[SevenNet-0 (machine-learned potential)] triclinic Al₂O₆ScY (space group P1): bulk modulus K = 140 GPa
[DFT (r2SCAN)] orthorhombic Al₂NiZr (space group Cmcm): lightness in the CIE L*a*b* color space = 77, CIELAB a* (+ red, − green) = 1, b* value = 6, C* = 6
[DFT (r2SCAN)] fischesserite Ag₃AuSe₂: average phonon frequency of the Ag atoms = 71 cm⁻¹, average phonon frequency of the Au atoms = 72 cm⁻¹, average phonon frequency of the Se atoms = 130 cm⁻¹
[r2SCAN+rVV10] Fm-3m NaI(110) on P63mc ZnS(10-10) [4H polytype]: work per unit area to separate the interface into two free surfaces = 0.334 J m⁻², shortest distance across the interface = 2.68 Å, interface dipole potential = -0.635 eV
[DFT (r2SCAN)] orthorhombic LaNiSi₂ (space group Cmcm): one-dimensional r.m.s. amplitude of vibration of lanthanum atoms at 298 K = 0.067 Å, one-dimensional r.m.s. amplitude of vibration of nickel atoms at 298 K = 0.075 Å, one-dimensional r.m.s. amplitude of vibration of silicon atoms at 298 K = 0.079 Å
[DFT (r2SCAN)] hexagonal Ca₂O₈Sn₃ (space group P6₃mc): average second-order on-site IFC of Ca atoms = 154 N/m, average second-order on-site IFC of Sn atoms = 406 N/m, average second-order on-site IFC of O atoms = 198 N/m
[DFT (r2SCAN)] Ca2Pt2InGe3 (space group Cm): calculated energy gap = 0.0 eV
[DFT (r2SCAN)] trigonal CsO₈PmS₂ (space group P3̄): enthalpy of formation = -2.2 eV atom⁻¹
[hybrid DFT (HSE06)] hexagonal CrF₄Fr (space group P6̄2m): calculated energy gap = 5.0 eV
[r2SCAN with HSE06 band edges] double perovskite MoO₆Sr₂Zn (space group I4/m), Zn(Mo), at the allowed chemical potentials that minimize its formation energy: energy of formation for net charge -4 with the electron chemical potential at the VBM = 11.63 eV
[DFT (r2SCAN)] (112) orthorhombic CaGeO₄Zn surface (space group Pnma): surface energy γ = 1.1 J m⁻²
[DFT (r2SCAN)] Y3.75Lu1.25Ge3 (space group P63/mcm), random alloy: ΔE_mix = 5.3 meV/atom, Ω (regular solution model) = 0.045 eV per shared site, mass per unit volume = 6.50 g/cm3, unit-cell volume increase over the Vegard value = 0.1 %
[hybrid DFT (HSE06)] monoclinic HfO₂ (space group P2₁/c), Sn(Hf)–Y(Hf) center: (0/+) CTL above the VBM = 0.24 eV, (0/+) CTL below the CBM = 5.44 eV, (-/0) CTL above the VBM = 0.63 eV, (-/0) CTL below the CBM = 5.06 eV, (3-/-) CTL above the VBM = 4.76 eV, (3-/-) CTL below the CBM = 0.92 eV
[DFT (r2SCAN)] monoclinic MgO₁₀P₂Ti₂ (space group P2₁/c), at 600 kelvin: lattice thermal conductivity κL = 3.2 W/mK, lattice thermal conductivity without isotope scattering = 3.2 W/mK, κ_lat (grain size 100 nm) = 2.8 W/mK, lattice thermal diffusivity (D_lat) = 1.0 mm²/s, CV = 3.10 MJ/(m³ K), heat-capacity-weighted anharmonic phonon linewidth as a percentage of frequency = 3.7
[PBEsol on HSE06 bands] delafossite CuInO2 (space group R-3m), holes (remark: The power factor isn't converged with the carriers' mesh of wavevectors): charge-carrier drift mobility μ at a temperature of 300 K = 10 cm² V⁻¹ s⁻¹, weighted carrier mobility at 300 K = 310 cm² V⁻¹ s⁻¹, diffusion coefficient D at 300 K = 0.26 cm²/s, momentum relaxation time at 300 K = 14 fs, acoustic phonon contribution to resistivity (to the nearest 5%) = 10, conductivity mass (300 K) = 2.4 m₀
[DFT (r2SCAN)] monoclinic Ir₃LaO₁₂Ra₄ (space group C2/m): La 5d orbital occupancy per atom = 1.4, occupied La 5d band centre relative to the VBM = -3.91 eV, La 4f orbital occupancy per atom = 0.3, occupied La 4f band centre relative to the VBM = -2.80 eV, Ir 5d orbital occupancy per atom = 6.6, occupied Ir 5d band centre relative to the VBM = -4.10 eV